First-principles data

Crystal  Space group  Method  Remark  Result
CaGeZn  Cmcm, No. 63  r2SCAN+rVV10  -  cell volume 255.5 Å³; number of atoms in the cell 12
GeSSe  Pmm2, No. 25  HSE06+D3  -  volume of the conventional unit cell 76.71 Å³; number of atoms in the cell 3
ordered Mg0.5Hg0.5Cl2  P-4m2, No. 115  PBE+D3(BJ)  -  volume of the unit cell 159.4 Å³; number of atoms in the cell 6
Ba3Bi2O8  R-3m, No. 166  DFT-PBEsol  -  conventional cell volume (hexagonal axes) 709.2 Å³; number of formula units Z 3
C3Fe15Ga2Tm2  R-3m, No. 166  DFT-PBE  -  unit cell volume (hexagonal axes) 807.2 Å³; number of formula units Z 3
C12H12CdCl2N2  C2/c, No. 15  r2SCAN+rVV10  -  volume of the conventional unit cell 1238 Å³; number of formula units Z 4
Y6Co4NiPd  I4/mmm  PET-OMat-S (machine-learned potential)  -  volume of the unit cell (Z = 2) 465.7 Å³; volume per atom 19.40 Å³
CaInY  P3m1, No. 156  DFT-r2SCAN  -  volume of the conventional unit cell 177.1 Å³; number of atoms in the cell 6; volume per atom 29.51 Å³
SrAg2Cu  R3m  MACE-MPA-0 (machine-learned potential)  -  cell volume V (hexagonal axes, 12 atoms) 289.3 Å³; volume per atom 24.11 Å³
AsIn3P2  P3m1, No. 156  PET-OMat-S (machine-learned potential)  -  conventional cell volume (6 atoms) 164.9 Å³
C2CdCo6Ti  P4/mmm, No. 123  DFT-r2SCAN  -  conventional cell volume (10 atoms) 105.5 Å³
AgNa2O2Rb  Pnnm, No. 58  DFT-r2SCAN  -  cell volume (Z = 2) 226.3 Å³
CaPRh2Zn  P4/nmm, No. 129  DFT-r2SCAN  -  cell volume V (Z = 2) 164.5 Å³
Fe3InPb2  Cmmm  PET-OMat-S (machine-learned potential)  -  unit-cell volume 235.4 Å³; number of atoms in the cell 12
α-Fe  -  DFT-r2SCAN  -  cell volume (2 atoms) 23.53 Å³
In2MgSe4  R-3m, No. 166  rev-vdW-DF2  -  unit cell volume (hexagonal axes, 21 atoms) 580.2 Å³
BaHgTe  P4/nmm, No. 129  r2SCAN+rVV10  -  unit-cell volume 221.2 Å³; number of formula units Z 2
Cu2Ga3  P-3m1, No. 164  r2SCAN+SOC  -  volume of the conventional unit cell (5 atoms) 74.69 Å³; volume per atom 14.94 Å³
AtBi5Ca8  I-4, No. 82  r2SCAN+rVV10  -  cell volume 900.8 Å³; number of formula units Z 2
CrO3V  R3c, No. 161  PET-OMat-S (machine-learned potential)  not the ground state  unit-cell volume (hexagonal axes) 316.1 Å³; number of atoms in the cell 30
CdZn2Se3  P3m1  DFT-r2SCAN  -  unit-cell volume (6 atoms) 147.3 Å³; volume per atom 24.55 Å³
AlBa2O6Ta  P4/mmm, No. 123  MACE-MPA-0 (machine-learned potential)  -  unit-cell volume 133.9 Å³; number of formula units Z 1
orthorhombic P2W  -  DFT-PBE  -  volume of the conventional unit cell 178.9 Å³; number of atoms in the cell 12; volume per atom 14.91 Å³
Al20Cu3Sb21  P3, No. 143  HSEsol  -  unit cell volume 1215 Å³; number of atoms in the cell 44; volume per atom 27.61 Å³